Calculated properties

orthorhombic Mg2InPN4 (Pmn21, No. 31), H_i by DD-RSH-CAM => trap level E_t − E_v (-1/+1) 3.33 eV, trap depth E_c − E_t (-1/+1) 0.57 eV
tetragonal TiNb2Zn (P4/mmm, No. 123) by r²SCAN => Drude plasma frequency 4.32 eV, r.m.s. Fermi speed 3.69 ×10⁵ m/s, bulk resistivity × electron mean free path 10.6 ×10⁻¹⁶ Ω m², smallest intraband plasma frequency 4.17 eV, max. plasma freq. 4.39 eV, product of resistivity and electron mean free path along the most favourable axis 10.5 ×10⁻¹⁶ Ω m²
MgSc5O8 (R-3m) by r²SCAN => electrical resistivity of a square nanowire 8 nm wide at 300 K (r2SCAN) 109.3 micro-ohm cm
15R-ZnS (R3m), holes by HSE06 + spin-orbit coupling => Seebeck coefficient S at T = 900 K and doping concentration 1e+18 cm⁻³ 714 μV K⁻¹, Seebeck coefficient S at T = 900 K and doping concentration 1e+19 cm⁻³ 516 μV K⁻¹, Seebeck coefficient S at T = 900 K and doping concentration 1e+21 cm⁻³ 147 μV K⁻¹
tetragonal La2Ir4AlGe3 (P-4m2, No. 115) by r²SCAN => DOS at the Fermi level (SOC included) 0.57 per eV per atom
triclinic BaCaBiAmO6 (P-1, No. 2) by r²SCAN => average atomic basin volume of barium from Bader analysis 22.7 Å^3, average atomic basin volume of calcium from Bader analysis 13.5 Å^3, average atomic basin volume of bismuth from Bader analysis 16.9 Å^3, average atomic basin volume of americium from Bader analysis 14.7 Å^3, average atomic basin volume of oxygen from Bader analysis 15.0 Å^3
monoclinic Hf8MnCo2 (C2/m, No. 12) by r²SCAN => V_zz(Mn) 2.64 ×10²¹ V/m², EFG asymmetry (Mn) 0.42, magnitude of the Mn quadrupole coupling constant 21.1 MHz, highest-frequency Mn NQR line 6.13 MHz, V_zz(Co) 4.58 ×10²¹ V/m², EFG asymmetry (Co) 0.76
monoclinic NiCo(PO4)2 (P21/m, No. 11) by r2SCAN+U => b-axis hole effective mass 5.6 m₀, valence-band hole effective mass at an angle of 20° to the reciprocal axis c* 20 m₀, effective hole mass along a direction 20° from the a axis 36 m₀